Simulation summary

r²SCAN run on 27R-SiC (space group #160) (remark: signs depend on the cell's orientation) finished: d33 (SHG) = 9.41 pm/V, d31 (SHG) = -5.76 pm/V, d22 (SHG) = 0.90 pm/V